First-principles data

Within r²SCAN shifted to the HSE06 gap, Hf2MoO4(PO4)2 (space group Pbcn) is found to have a photon energy at which the direct absorption coefficient reaches 1 μm⁻¹ of 4.91 eV, a calculated excess of the optical onset over the energy gap of 0.12 eV, a photon energy at which the direct absorption coefficient reaches 10 μm⁻¹ of 5.35 eV, a direct-transition absorption coefficient α(589 nm) of 0.00 per μm and a photovoltaic efficiency limit of a 0.5 μm film from direct optical transitions of 0.0 %. Ti2MoRu (space group Fm-3m) was studied in HSE06, where its mean atomic volume equals 14.8 Å^3/atom.